| formula | space group | system | measured | method | result |
|---|---|---|---|---|---|
| orthorhombic Cm₆NiSb₂ | Immm, no. 71 | (001) surface plane | - | r2SCAN | work function 2.85 eV |
| hexagonal intermetallic BaZnAl | P6̄m2, no. 187 | - | - | r2SCAN | plasma frequency 4.37 eV; rms Fermi velocity 5.67 ×10⁵ m/s; resistivity times mean free path 16.4 ×10⁻¹⁶ Ω m²; lowest plasma frequency 1.81 eV; highest plasma frequency 5.20 eV; resistivity times mean free path along best axis 12.0 ×10⁻¹⁶ Ω m² |
| triclinic titanium oxide Ti₁₁O₁₈ | P1, no. 1 | (010) surface plane | - | r2SCAN | surface energy 1.19 J/m2 |
| monoclinic ZrO2 | P21/c | N on O's site next to Ta on Zr's site | - | HSE06 | binding energy (positive if they attract) (Fermi level at mid-gap) 0.50 eV; binding energy (positive if they attract) (Fermi level at the conduction band's bottom) 0.14 eV; binding energy (positive if they attract) (between neutral defects) 3.55 eV |
| Pt | - | - | bulk modulus = 278 GPa (compressibility) | PBEsol, Reuss's bound at 300 K, on the crystal relaxed again in that | bulk modulus 275 GPa |
| monoclinic Ag₂HgGeTe₂S₂ | C2, no. 5 | point defect N_Te, in the growth that favours it most | - | r²SCAN+rVV10 with HSE06 band edges | formation energy with Fermi level at valence band top (charge 0) 3.54 eV; formation energy with Fermi level at valence band top (charge -1) 3.62 eV |
| triclinic C₈H₇CoNO₅ | P1̄, no. 2 | - | - | r²SCAN+rVV10 shifted to the HSE06 gap | refractive index at 589 nm (at 27° from b) 1.56; refractive index at 589 nm (at 34° from a) 1.93; refractive index at 589 nm (at 35° from c) 1.96 |
| HfZrSnC | P63mc | - | - | r2SCAN | elastic constant (C11) 250 GPa; elastic constant (C12) 66.6 GPa; elastic constant (C13) 98.0 GPa; elastic constant (C33) 254 GPa; elastic constant (C44) 98.1 GPa |